Simulation summary

- Pt2Ge in P31m, Zn substituting for Ge (site 1 of 2), 1 in 18: GGA-PBEsol mean density of states in a window of roughly ±0.4 eV centred on E_F 0.292 states/eV per atom